ordered Ba0.5Ca0.5MgSn in P-3m1 by HSE06 -> calculated E_gap 0.00 eV